DFT results

* CrSrC (space group P4/nmm): r2SCAN+rVV10 average Bader charge of Sr 0.88 e, average Bader charge of Cr 1.00 e, average Bader charge of C -1.79 e